Computed values

Q: What does DFT-PBE give for InTaF6 (P-31c, No. 163)?
A: The volume is 26.1 Å³/atom.